Calculated properties

r2SCAN+rVV10 run on Sn0.233La0.767Te (space group Fm-3m), configurationally random alloy (remark: The cell didn't keep the structure that is given, since its atoms moved up to 1.5 Å from their sites, so its values are those of a distorted form) finished: alloy formation energy relative to the end members = -5.8 meV atom⁻¹, regular-solution interaction parameter = -0.065 eV per shared site, D_calc = 6.36 g/cm³, excess volume relative to Vegard's law = 2.9 %
DFT (r2SCAN) run on Nb0.75Ti0.25NiP (space group Pnma), configurationally random alloy finished: alloy formation energy relative to the end members = 0.2 meV atom⁻¹, regular-solution interaction parameter = 0.003 eV per shared site, net spin moment ms = 0.00 μB per atom, D_calc = 7.45 g/cm³, excess volume relative to Vegard's law = 0.1 %
DFT (r2SCAN) run on (Y0.875Ca0.125)2Ru2O7 (space group Fd-3m), configurationally random alloy finished: alloy formation energy relative to the end members = -8.9 meV atom⁻¹, regular-solution interaction parameter = -0.449 eV per shared site, net spin moment ms = 0.00 μB per atom, D_calc = 6.09 g/cm³, excess volume relative to Vegard's law = 0.0 %
r2SCAN+U run on Fe1.5Cr0.5O3 (space group R-3c), random alloy finished: alloy formation energy relative to the end members = 7.8 meV atom⁻¹, regular-solution interaction parameter = 0.104 eV per shared site, D_calc = 5.22 g/cm³
DFT (r2SCAN) run on Bi0.5Sb0.5O2 (space group C2/c), configurationally random alloy finished: alloy formation energy relative to the end members = 2.6 meV atom⁻¹, regular-solution interaction parameter = 0.031 eV per shared site, D_calc = 8.02 g/cm³, excess volume relative to Vegard's law = 0.4 %
DFT (r2SCAN) run on (Si0.75Ge0.25)2ON2 (space group Cmc21), configurationally random alloy finished: alloy formation energy relative to the end members = 6.7 meV atom⁻¹, regular-solution interaction parameter = 0.090 eV per shared site, D_calc = 3.30 g/cm³, excess volume relative to Vegard's law = -0.2 %
r2SCAN+rVV10 run on Sn0.733La0.267Te (space group Fm-3m), configurationally random alloy (remark: The cell didn't keep the structure that is given, since its atoms moved up to 1.9 Å from their sites, so its values are those of a distorted form) finished: alloy formation energy relative to the end members = 19.8 meV atom⁻¹, regular-solution interaction parameter = 0.202 eV per shared site, D_calc = 6.12 g/cm³, excess volume relative to Vegard's law = 6.2 %
r2SCAN+rVV10 run on (V0.75Ru0.25)2O5 (space group Pmmn), configurationally random alloy finished: alloy formation energy relative to the end members = 42.9 meV atom⁻¹, regular-solution interaction parameter = 0.800 eV per shared site, D_calc = 3.97 g/cm³, excess volume relative to Vegard's law = -0.4 %
DFT (r2SCAN) run on InTa0.1Nb0.9O4 (space group P2/c), configurationally random alloy finished: alloy formation energy relative to the end members = 0.0 meV atom⁻¹, regular-solution interaction parameter = -0.003 eV per shared site, D_calc = 6.42 g/cm³, excess volume relative to Vegard's law = 0.0 %
DFT (r2SCAN) run on BaNb0.5Sn0.5O3 (space group Pm-3m), random alloy finished: alloy formation energy relative to the end members = 27.4 meV atom⁻¹, regular-solution interaction parameter = 0.547 eV per shared site, net spin moment ms = 0.08 μB per atom, D_calc = 6.89 g/cm³, excess volume relative to Vegard's law = 0.6 %
r2SCAN+rVV10 run on MoSSe (space group R3m), configurationally random alloy finished: alloy formation energy relative to the end members = 2.0 meV atom⁻¹, regular-solution interaction parameter = 0.012 eV per shared site, D_calc = 5.90 g/cm³, excess volume relative to Vegard's law = 0.7 %
DFT (r2SCAN) run on Cu0.492Au0.508 (space group Fm-3m), configurationally random alloy finished: alloy formation energy relative to the end members = -5.4 meV atom⁻¹, regular-solution interaction parameter = -0.022 eV per shared site, D_calc = 14.77 g/cm³, excess volume relative to Vegard's law = 3.1 %